Calculated properties

With AM05, we obtain for BaIrGe [P4/nmm] (remark: doubtful: it includes the strain energy of another functional's geometry) an E_form of -0.58 eV per atom.

Calculations on SrPtAl3 [I4mm] with HSE06 hybrid DFT yield an E_form of -0.73 eV per atom.